First-principles data

Within r2SCAN, YbCuGa3 (space group C2/m) is found to have a single-crystal elastic constant C46 of -0.1 GPa.